According to PET-OMAD-S (machine-learned potential), SrBaHf2O6 (P4/mmm) has a cell volume V of 140.3 Å³, a number of formula units Z of 1 and a volume per atom of 14.03 Å³.

At the r2SCAN+rVV10 level, HgMoO4 (C2/c) shows a cell volume V of 321.8 Å³, a number of atoms in the cell of 24 and a volume per atom of 13.41 Å³.